r2SCAN predicts that Co2FeTi (P4/mmm, tetragonal) has a total spin moment per formula unit of 5.70 μB.

r2SCAN gives C3Sc4 (I-43d, cubic) a total spin moment per formula unit of 0.00 μB.

r2SCAN predicts that MnNiP2Sr (P4/nmm, tetragonal) has a total spin moment per formula unit of 0.00 μB.

HSE12s predicts that MgInVCl6 (P312) (remark: another spin order may be lower) has a total spin moment per formula unit of 2.00 μB.

r2SCAN gives gamma′-GaNi3 a total spin moment per formula unit of 0.95 μB.

r²SCAN+rVV10 gives SrMoAs2 (I-42d) a total spin moment per formula unit of 2.0 μB.

B3LYP gives Hg3SnF6 (C2/m) a total spin moment per formula unit of 0.00 μB.

r2SCAN predicts that RbCuZrSe3 (Cmcm) has a total spin moment per formula unit of 0.00 μB.

r²SCAN+U predicts that rutile-type F2Mn has a total spin moment per formula unit of 0.00 μB.

rMS-RPBEl gives TaRu3Co2 (P-6m2) (remark: another spin order may be lower) a total spin moment per formula unit of 2.61 μB.

r²SCAN+rVV10 gives BNiSe3 (C2/m, monoclinic) a total spin moment per formula unit of 0.00 μB.

r²SCAN+U gives groatite (CaH2Mn2NaO12P3) a total spin moment per formula unit of 0.00 μB.